D03 Ta3W [Fm-3m] was studied in the bands' velocities (r²SCAN, with PBEsol's spin-orbit correction), where its r2SCAN plasma energy including any spin-orbit correction equals 8.16 eV.